Task: estimate the r2SCAN meta-GGA result for CuFeCr4Se4S4 (F-43m).
Answer: mean spins with what they induce (Fe) 4.35 μB and mean spins with what they induce (Cr) 2.84 μB

Q: What does r2SCAN meta-GGA give for Sr₂BiFeO₆ (P2₁/c)?
A: The mean spins with what they induce (Fe) is 4.8 μB.

Task: estimate the r2SCAN+rVV10 result for Na₂TlOsBr₈ (P2/m).
Answer: mean spins with what they induce (Os) 1 μB

Q: What does r2SCAN+U+rVV10 give for MnIn₂I₈ (C2/m)?
A: The mean spins with what they induce (Mn) is 5 μB.